Zr2Ga (space group I4/mcm) / RPBE / cell volume: 251.5 Å³ / number of formula units Z: 4
MoSeTe (space group P63mc) / PBE+D3(BJ) / unit cell volume: 130.8 Å³ / number of formula units Z: 2
ZnNi3Fe2O8 (space group Imm2) / r2SCAN / volume of the unit cell: 283.1 Å³ / number of atoms in the cell: 28 / volume per atom: 10.11 Å³
La6RuPt2 (space group P21/c) / r2SCAN / unit cell volume: 562.9 Å³ / number of atoms in the cell: 18